Task: estimate the r²SCAN result for niobium manganese boride (NbMn2B4) (space group Immm, #71).
Answer: absorption cross section per unit volume of a small sphere in water from 400 to 700 nm 14 μm²/μm³ and absorption cross section per unit volume of a small sphere in water from 700 to 1350 nm 4.4 μm²/μm³

Q: What does r²SCAN give for MoNi5 (space group P-62m)?
A: The absorption cross section per unit volume of a small sphere in water from 400 to 700 nm is 8.4 μm²/μm³ and the absorption cross section per unit volume of a small sphere in water from 700 to 1350 nm is 3.5 μm²/μm³.

Task: estimate the r²SCAN result for the Ba-Sr-Au compound Ba2Sr2Au (space group P4/mmm, #123).
Answer: Ba-5d N(E_F) per eV per Ba atom 1.15, Sr-4d N(E_F) per eV per Sr atom 0.54 and Au-5d N(E_F) per eV per Au atom 0.028

Task: estimate the GGA-PBEsol result for lanthanum ditelluride (space group C2/m, #12) (+1.5% uniaxial strain along [100]).
Answer: energy difference ΔE with respect to the unstrained lattice 0.263 meV per atom and uniaxial stress (+ tensile, − compressive) 0.158 GPa

Task: estimate the PET-OMAD-S (machine-learned potential) result for the Mo-Ir-Co compound MoIr2Co (space group Cmcm, #63) (+0.75% biaxial strain in the (001) plane).
Answer: V/N 13.4 Å³ per atom

Task: estimate the r²SCAN result for the (111) surface of orthorhombic Mn2B (space group Fddd).
Answer: work function Φ 4.11 eV

Task: estimate the r²SCAN result for Ti5TaPt6 (space group Cmmm).
Answer: formation energy -0.92 eV atom⁻¹

Task: estimate the r²SCAN result for As2Te2O9 (space group Cc).
Answer: splitting of the top two valence bands 0.02 eV

Task: estimate the r²SCAN result for the Ni-Pd-Cu compound NiPd6Cu (space group P4/mmm, #123).
Answer: d_NN(Ni–Pd) 2.70 Å, d_NN(Pd–Pd) 2.70 Å and d_NN(Pd–Cu) 2.72 Å

Task: estimate the r2SCAN+rVV10 result for rubidium zinc plutonium telluride (RbZnPuTe3) (space group Cmcm, #63).
Answer: site-resolved magnetic moment (Pu) 4.97 μ_B

Task: estimate the r²SCAN result for Sr4Au (space group I4/m).
Answer: calculated SOC-corrected band gap 0.00 eV

Q: What does WC give for magnesium scandium niobium oxide (Mg2ScNbO6) (space group R3, #146)?
A: The electron effective mass is 2.08 m₀.